PtAgZn6 in P-6m2, No. 187 by r²SCAN → shortest Zn–Zn bond length 2.71 Å, distance between the nearest silver and zinc atoms 2.72 Å, distance between the nearest platinum and zinc atoms 2.72 Å
SrZn2GeSi in I4mm, No. 107, (100) surface plane, thickness t = 8.7 Å by HSE → calculated band-gap energy 0.00 eV
Lu2O2(CN2) in P-3m1 by r²SCAN → shear modulus of elasticity 29 GPa, E-modulus 83 GPa
La2Te4O11 in C2/c, No. 15 by r²SCAN → average on-site IFC (La) 185 N/m, average on-site IFC (Te) 473 N/m, average on-site IFC (O) 192 N/m
hexagonal La2O3 in P-3m1, No. 164, N_O-Sr_La by r²SCAN (remark: the host may rearrange around N_O–Sr_La(+2); the host may rearrange around N_O–Sr_La(+1)) → charge-state transition level (2+/+) referenced to the VBM 1.25 eV
RuAl2 in I4/mmm, No. 139 by r²SCAN → 400–700 nm absorption cross section per volume of a sphere in water in the small-particle limit 4.2 μm²/μm³, 700–1350 nm absorption cross section per volume of a sphere in water in the small-particle limit 1.4 μm²/μm³
2L 3R-MoS2 by r2SCAN+rVV10 (remark: this method failed a lab check: work of separation) → work of separation W_sep 0.342 J m⁻²
BiCuOSe in P4/nmm by HSE06 + spin-orbit coupling → σ/τ (undoped, 600 K) 0.0091 ×10¹⁸ per Ω m s, σ/τ (undoped, 900 K) 0.18 ×10¹⁸ per Ω m s
Tl2Te3O7 in P-1 by r²SCAN → electron effective mass m_n* (density of states) 1.3 mₑ, 300 K effective density of conduction-band states N_C 3.6e+19 cm^-3, E_CB2 − E_CB1 0.21 eV, effective mass of holes 2.1 mₑ, valence band DOS mass 3.6 mₑ, VB effective density of states at room temperature 1.7e+20 cm^-3
NaMnAs in P4/nmm by r2SCAN+rVV10 → B_0 42 GPa
VPd3 in Pm-3m, No. 221, +2.25% [111] uniaxial strain by GGA-PBEsol (remark: not the ground state) → average DOS within approximately ±0.2 eV of the Fermi level 1.157 states/eV per atom, average electron speed at the Fermi level 2.179 10⁵ m/s, DOS spin polarization near E_F 89.45 %, largest atomic spin magnetic moment 1.329 μB, E(ε) − E(0) 6.764 meV per atom, uniaxial stress σ (positive in tension) 6.680 GPa
YCd4O(BO3)3 in Cm, No. 8 by r²SCAN → centre wavenumber of the strongest Raman band 208 1/cm, strongest Raman peak area as % of total spectral area 8, differential Raman cross section per unit volume of the strongest line 12 ×10⁻⁹ per cm per sr, total Raman efficiency S_tot 150 ×10⁻⁹ per cm per sr, isotropic average of the electronic dielectric tensor 3.57
ScV2Fe9 in R-3m, No. 166 by r²SCAN → ρλ along the worst axis 30.3 ×10⁻¹⁶ Ω m², spin polarisation of the current 64 %
CH2ClI in Pna21, at 4 GPa by DD-RSH-CAM → calculated band-gap energy 4.99 eV
Zn2SnSiP4 in I-4, Sn on Zn's site, site 2a at 0 0 0 by r2SCAN with HSE06 band edges → charge-state transition level (2+/+) referenced to the VBM 1.45 eV, charge-state transition level (2+/+) under the CBM 0.50 eV, charge-state transition level (+/0) referenced to the VBM 1.59 eV, charge-state transition level (+/0) under the CBM 0.35 eV
LaCo2Al3 in P6/mmm by r²SCAN → cell volume per atom 17.1 Å³ per atom
ScPt2Zn3 in P6/mmm, No. 191 by r²SCAN → bandwidth of hyperbolic dispersion 0.00 eV, average interband contribution to Im(ε) in the 800–2500 nm range 20
CoBiS in Pmn2_1, No. 31, under biaxial strain of +1.5% in the (010) plane by r2SCAN-L → average DOS within approximately ±0.2 eV of the Fermi level 0.319 states/eV per atom, E(ε) − E(0) 3.880 meV per atom, mean biaxial stress (tension positive) 2.505 GPa
Ba2MnF6 in P-3m1, No. 164 by r2SCAN+U → ρ 5.43 g/cm3
Zn(N3)2 in P2_1/c, No. 14 by r2SCAN+rVV10 → percent change in lattice parameter a per 1% change in volume 0.20, percentage b-axis strain at 1% volumetric strain 0.45, percent change in lattice parameter c per 1% change in volume 0.42
LaPuH2Cl4 in P-6m2, No. 187 by r2SCAN+rVV10 → V_zz(La) 11.2 ×10²¹ V/m², electric field gradient asymmetry η at the lanthanum nucleus 0.00, size of the La NMR quadrupolar coupling C_Q 55.6 MHz, frequency of the uppermost La NQR line 11.9 MHz
BaCaCr2O8 in P-3m1, No. 164, hole carriers by HSE06 + spin-orbit coupling → S at carrier concentration 1e+18 cm⁻³ and T = 900 K 775 μV K⁻¹, S at carrier concentration 1e+19 cm⁻³ and T = 900 K 577 μV K⁻¹, S at carrier concentration 1e+20 cm⁻³ and T = 900 K 379 μV K⁻¹, S at carrier concentration 1e+21 cm⁻³ and T = 900 K 184 μV K⁻¹
AgGaGeO4 in I-4, No. 82 by r²SCAN → largest linear electro-optic coefficient 1.27 pm/V, maximum n³r 7.91 pm/V, highest n³r normalized by the relative permittivity in the field direction 0.92 pm/V
Lu4Zr3O12 in P-1, No. 2 by r²SCAN → mean phonon frequency ⟨ω⟩ for Lu atoms 137 1/cm, mean phonon frequency ⟨ω⟩ for Zr atoms 227 1/cm, mean phonon frequency ⟨ω⟩ for O atoms 432 1/cm
LuB12 in Fm-3m, No. 225 by r²SCAN → spectral reflectance R(λ) at 450 nm 37 %, spectral reflectance R(λ) at 550 nm 33 %, spectral reflectance R(λ) at 633 nm 28 %, spectral reflectance R(λ) at 650 nm 25 %
Sr2(PO4)I in P21/c by r²SCAN → occupation n_3p per P atom 1.0, phosphorus 3p band centre (filled states only, valence band top at zero) -5.12 eV, occupation n_2p per O atom 5.1, oxygen 2p band centre (filled states only, valence band top at zero) -2.81 eV, occupation n_5p per I atom 5.7, iodine 5p band centre (filled states only, valence band top at zero) -0.75 eV
LaPdGe2 in Cmcm, No. 63 by r²SCAN → average interband contribution to Im(ε) in the 800–2500 nm range 30
Ba2Pd2Zn15 in R-3m by r²SCAN → formation energy per atom -0.25 eV per atom
Cs4SnTe4 in I-42m by r2SCAN+rVV10 → shear modulus of elasticity 4 GPa, E-modulus 11 GPa
Sn(100) on Si2N2O(010) (sinoite structure) by r2SCAN+rVV10 (remark: this method failed its lab check) → W_sep 1.23 J m⁻², W_adh (upper limit 2 × metal surface energy) 1.19 J m⁻², Young contact angle θ_Y 0 °
Pb2Ni2O7 in Fd-3m, No. 227 by r²SCAN → maximum atomic magnetic moment μ_max 0.91 μB, saturation magnetisation μ_0M_s 0.19 T, unsigned degree of spin polarisation at E_F 85 %, lowest energy among non-FM spin configurations, referenced to FM 23 meV per magnetic atom
V2Ru in I4/mmm, No. 139, neutral Va_Ru center, 27-atom supercell by r²SCAN → mean outward displacement of first-shell atoms from the defect site -0.076 Å, largest atomic shift in the host crystal 0.076 Å